{"compound": "skutterudite CeFe₄P₁₂", "system": "V_Ce, Δμ at the growth limit of lowest defect ΔH_f", "method": "r2SCAN with HSE06 band edges", "remark": "further charges may be stable", "formation energy with the Fermi level at midgap [eV]": 1.05}
{"compound": "BaAgScS₃", "space_group": "Pnma, orthorhombic", "system": "Hᵢ, Δμ at the growth limit of lowest defect ΔH_f", "method": "r2SCAN with HSE06 band edges", "formation energy with the Fermi level at midgap [eV]": 1.40}
{"compound": "La₃CuSiS₇", "space_group": "P6₃, hexagonal", "system": "V_Si, Δμ at the growth limit of lowest defect ΔH_f", "method": "r2SCAN with HSE06 band edges", "remark": "further charges may be stable", "formation energy with the Fermi level at midgap [eV]": 2.05}
{"compound": "BeAs₂", "space_group": "C2/c, monoclinic", "system": "Si_As, Wyckoff position 8f (0.24, 0.31, 0.25), at the chemical potential limit most favorable to the defect", "method": "r2SCAN with HSE06 band edges", "formation energy with the Fermi level at midgap [eV]": 1.08}
{"compound": "ordered W₀.₈₇₅Mo₀.₁₂₅Se₂", "space_group": "P6̄m2, hexagonal", "system": "Se_W, Wyckoff site 3k, x = 0.83, y = 0.17, z = 0.5, growth conditions minimizing the defect formation energy", "method": "r2SCAN+rVV10 with HSE06 band edges", "formation energy with the Fermi level at midgap [eV]": 2.91}
{"compound": "shcherbinaite (V₂O₅)", "system": "Ti_V, Δμ at the growth limit of lowest defect ΔH_f", "method": "r2SCAN+rVV10 with HSE06 band edges", "formation energy with the Fermi level at midgap [eV]": 1.80}
{"compound": "15R-ZnS", "space_group": "R3m", "system": "O on S's site, site 3a at 0 0 0.58, in the growth that favours it most", "method": "r2SCAN with HSE06 band edges", "formation energy with the Fermi level at midgap [eV]": 0.63}
{"compound": "MgZn2(AsO4)2", "space_group": "P21/c", "system": "Mo on As's site, in the growth that favours it most", "method": "r2SCAN with HSE06 band edges", "formation energy with the Fermi level at midgap [eV]": 0.07}
{"compound": "ordered AgAlTe₁.₅S₀.₅", "space_group": "C2, monoclinic", "system": "N_Te, Wyck. 2a, frac. coords. 0 0.7 0, most defect-favoring growth limit", "method": "r2SCAN+rVV10 with HSE06 band edges", "formation energy with the Fermi level at midgap [eV]": 2.45}
{"compound": "cinnabar (HgS)", "system": "Cl_S, Δμ at the growth limit of lowest defect ΔH_f", "method": "r2SCAN+rVV10 with HSE06 band edges", "formation energy with the Fermi level at midgap [eV]": 0.54}
{"compound": "CaCdSn₂Se₄", "space_group": "P2/m, monoclinic", "system": "Sn_Ca, Δμ at the growth limit of lowest defect ΔH_f", "method": "r2SCAN+rVV10 with HSE06 band edges", "remark": "further charges may be stable", "formation energy with the Fermi level at midgap [eV]": 0.47}
{"compound": "2H-WS₂", "space_group": "P6₃/mmc, hexagonal", "system": "Oᵢ, Δμ at the growth limit of lowest defect ΔH_f", "method": "r2SCAN+rVV10 with HSE06 band edges", "remark": "further charges may be stable", "formation energy with the Fermi level at midgap [eV]": 2.05}